## Zr3TiAs4 (Pm-3m)
r²SCAN+rVV10 results
unit cell volume: 156.4 Å³
number of formula units Z: 1

## MgCd2TeO6 (P21/c)
DFT (r2SCAN) results
unit cell volume: 229.6 Å³
number of formula units Z: 2
volume per atom: 11.48 Å³

## BiGaS3 (P21/m)
r²SCAN+rVV10 results
unit cell volume (Z = 2): 257.1 Å³
volume per atom: 25.71 Å³

## luzonite-type Al0.25Ga0.75As
PET-OMAD-S (machine-learned potential) results
unit cell volume: 182.3 Å³
number of atoms in the cell: 8

## Ge (P43212)
vdW-DF3-opt1 results
unit cell volume: 248.0 Å³
number of atoms in the cell: 12

## GeSi2O6 (C2)
DFT (PBEsol) results
unit cell volume (18 atoms): 234.7 Å³

## HfZr4WN6 (P3m1)
r²SCAN-L results
unit cell volume (12 atoms): 140.1 Å³

## SmMgN2S (P4/nmm)
r²SCAN+rVV10 results
unit cell volume: 345.2 Å³
number of atoms in the cell: 20

## Cu2Au8Ga (C2/m)
DFT (r2SCAN) results
unit cell volume (22 atoms): 360.1 Å³

## In2Ga2AlP5 (Imm2)
DFT (r2SCAN) results
unit cell volume: 447.1 Å³
number of atoms in the cell: 20

## In2Bi2Se5 (P-3m1)
rev-vdW-DF2 results
unit cell volume: 246.6 Å³
number of formula units Z: 1

## TlAg2RuCl6 (R-3)
r²SCAN+rVV10 results
unit cell volume (hexagonal axes): 773.1 Å³
number of atoms in the cell: 30
volume per atom: 25.77 Å³

## CsO (Immm)
MACE-MPA-0 (machine-learned potential) results
unit cell volume (8 atoms): 227.2 Å³
volume per atom: 28.40 Å³

## AlNbC2 (P3m1)
DFT (PBEsol) results
unit cell volume (Z = 1): 48.99 Å³

## Ti2AlC MAX phase (P63/mmc)
DFT (LDA) results
unit cell volume: 106.7 Å³
number of formula units Z: 2

## Al4Se5S (P1)
DFT (r2SCAN) results
unit cell volume: 246.7 Å³
number of formula units Z: 1

## LiBaScAs2 (I-4m2)
MACE-MPA-0 (machine-learned potential) results
unit cell volume: 251.9 Å³
number of formula units Z: 2

## MgY2Ag (P4mm)
DFT (PBEsol) results
unit cell volume: 98.33 Å³
number of formula units Z: 1

## HgAg4 (Immm)
HSE12 results
unit cell volume (10 atoms): 184.7 Å³

## Zr2TiN3 (Immm)
DFT (r2SCAN) results
unit cell volume (12 atoms): 135.4 Å³
volume per atom: 11.28 Å³

## Hf2PtAu (P21/m)
DFT (PBEsol) results
unit cell volume (Z = 2): 151.2 Å³

## NbAg (P4/nmm)
TM results
unit cell volume (4 atoms): 69.07 Å³

## LuCuO2 (P63/mmc)
DFT (PBE) results
unit cell volume (Z = 2): 119.1 Å³
volume per atom: 14.89 Å³

## Ra2Ba2O(O2)3 (P4/nmm)
hybrid DFT (HSE06) results
unit cell volume: 413.2 Å³
number of formula units Z: 2

## NaMn2CuAs2 (Amm2)
DFT (r2SCAN) results
unit cell volume: 227.3 Å³
number of formula units Z: 2
volume per atom: 18.94 Å³

## rock-salt NbC (Fm-3m)
rev-vdW-DF2 results
unit cell volume: 90.57 Å³
number of formula units Z: 4
volume per atom: 11.32 Å³

## SrMn2P2 (Fmmm)
hybrid DFT (HSE06) results
remark: doubtful
unit cell volume: 433.9 Å³
number of formula units Z: 4
volume per atom: 21.70 Å³

## Ni3In2Se2 (R-3m)
DFT (r2SCAN) results
unit cell volume (hexagonal axes, Z = 3): 360.1 Å³

## YTi2 (R-3m)
hybrid DFT (HSE06) results
unit cell volume (hexagonal axes): 194.6 Å³
number of formula units Z: 3

## Cs3RbC4N4 (Fmm2)
N12 results
unit cell volume: 1452 Å³
number of formula units Z: 4

## NbP2 (C2/m)
MS0 results
unit cell volume (12 atoms): 191.5 Å³
volume per atom: 15.96 Å³

## BaCa3Ge2 (Pmc21)
hybrid DFT (HSE06) results
unit cell volume: 374.0 Å³
number of formula units Z: 2